{"compound": "β-tin selenide", "experiment": "SnSe (orthorhombic distorted rock salt, Pnma): refractive index = 3.9 (300 K)", "method": "HSE06, on the structure from rev-vdW-DF2, of the electrons alone, at long wavelengths", "optical birefringence from the HSE06 hybrid functional": 1.323, "refractive index n (HSE06)": 4.550}
{"compound": "neodymium gallate (NdGaO3)", "space_group": "P63cm, hexagonal", "method": "HSE06, on the structure from r2SCAN, of the electrons alone, at long wavelengths", "optical birefringence from the HSE06 hybrid functional": 0.007, "refractive index n (HSE06)": 1.958}